First-principles data

| Crystal | Space group | Method | Result |
|---|---|---|---|
| Na2SrPuSe4 | P2/m | r2SCAN+rVV10 | electron DOS mass mde 3.7 m₀; CB effective density of states at 300 K 1.8e+20 cm⁻³; energy distance to the next-lowest conduction band with the same spin orientation 0.05 eV; effective hole mass 2.4 m₀; density-of-states mass md* for holes 5.0 m₀; valence-band effective DOS at 300 K 2.8e+20 cm⁻³ |
| ScAlCO | P63mc | DFT (r2SCAN) | electron DOS mass mde 2.0 m₀; CB effective density of states at 300 K 7e+19 cm⁻³; energy separation between the two lowest conduction bands 0.07 eV; effective hole mass 0.91 m₀; density-of-states mass md* for holes 1.8 m₀; valence-band effective DOS at 300 K 6.3e+19 cm⁻³ |
| Rb2NaBi | P63/mmc | r2SCAN+rVV10 | electron DOS mass mde 0.11 m₀; CB effective density of states at 300 K 8.6e+17 cm⁻³; energy separation between the two lowest conduction bands 1.66 eV; effective hole mass 2.0 m₀; density-of-states mass md* for holes 3.2 m₀; valence-band effective DOS at 300 K 1.4e+20 cm⁻³ |
| Sr6N3Br2Cl | P-3m1 | DFT (r2SCAN) | electron DOS mass mde 1.3 m₀; CB effective density of states at 300 K 3.8e+19 cm⁻³; energy separation between the two lowest conduction bands 0.10 eV; effective hole mass 15 m₀; density-of-states mass md* for holes 29 m₀; valence-band effective DOS at 300 K 3.9e+21 cm⁻³ |
| iron(III) vanadate (FeVO4) | Pnc2 | r2SCAN+U | electron DOS mass mde 2.4 m₀; CB effective density of states at 300 K 9.2e+19 cm⁻³; energy distance to the next-lowest conduction band with the same spin orientation 0.09 eV; effective hole mass 2.4 m₀; density-of-states mass md* for holes 4.5 m₀; valence-band effective DOS at 300 K 2.4e+20 cm⁻³ |
| K2SnSi6O15 | P-1 | DFT (r2SCAN) | electron DOS mass mde 0.54 m₀; CB effective density of states at 300 K 9.9e+18 cm⁻³; energy separation between the two lowest conduction bands 1.95 eV; effective hole mass 5.0 m₀; density-of-states mass md* for holes 6.0 m₀; valence-band effective DOS at 300 K 3.7e+20 cm⁻³ |
| Cs5BiO4F2 | Amm2 | r2SCAN+rVV10 | electron DOS mass mde 0.95 m₀; CB effective density of states at 300 K 2.3e+19 cm⁻³; energy separation between the two lowest conduction bands 2.18 eV; effective hole mass 4.1 m₀; density-of-states mass md* for holes 8.2 m₀; valence-band effective DOS at 300 K 5.9e+20 cm⁻³ |
| C19H14O4 | P-1 | r2SCAN+rVV10 | electron DOS mass mde 11 m₀; CB effective density of states at 300 K 8.7e+20 cm⁻³; energy separation between the two lowest conduction bands 0.00 eV; effective hole mass 7.0 m₀; density-of-states mass md* for holes 7.9 m₀; valence-band effective DOS at 300 K 5.5e+20 cm⁻³ |